Calculated properties

Al3Ge2La3 in Cmcm, orthorhombic / DFT (r2SCAN) / ΔHf -0.69 eV per atom